monoclinic silicon disulfide (#14) | PBE+D3 | cell volume (Z = 4): 277.3 Å³
trigonal V$_3$Mo$_3$Al$_2$C$_4$ (#156) | GGA-PBEsol | cell volume (12 atoms): 138.3 Å³
monoclinic IrNiO$_4$ (#13) | r²SCAN (remark: doubtful) | cell volume (12 atoms): 119.4 Å³
tetragonal CsNaBaH$_4$ (#107) | r²SCAN | cell volume (Z = 2): 281.3 Å³
NaBaBi (P4/nmm) | r²SCAN | cell volume: 223.0 Å³ | number of formula units Z: 2 | volume per atom: 37.17 Å³
tetragonal Al$_5$As$_2$Sb$_3$ (#119) | MS0 | cell volume: 539.7 Å³ | number of formula units Z: 2
orthorhombic potassium peroxide (#64) | r²SCAN | cell volume (16 atoms): 302.6 Å³ | volume per atom: 18.91 Å³
CrVO4-type InPO4 (Cmcm) | r2SCAN+rVV10 | cell volume (24 atoms): 287.5 Å³
monoclinic Ta$_4$Cu$_3$Al$_3$Si$_2$ (#6) | GGA-PBE | cell volume: 172.1 Å³ | number of formula units Z: 1
rhombohedral PbSnHg$_2$Se$_4$ (#160) | r²SCAN | cell volume (hexagonal axes, Z = 3): 620.9 Å³
BaSrNiF6 (P3m1) | WC | cell volume (9 atoms): 119.9 Å³ | volume per atom: 13.32 Å³
WZ indium(III) phosphide | Vashishta (force field) | cell volume (Z = 2): 103.4 Å³
alpha-PbO (P4/nmm) | rev-vdW-DF2 | cell volume (4 atoms): 81.94 Å³
MnWO4 (P2/c) | PBE+D3 (remark: D3 may have made this false) | cell volume (12 atoms): 136.2 Å³
triclinic Rh$_2$F$_{13}$ (#2) | r²SCAN | cell volume: 214.5 Å³ | number of atoms in the cell: 15
sulvanite-type copper vanadium selenide | r²SCAN | cell volume (8 atoms): 173.9 Å³ | volume per atom: 21.74 Å³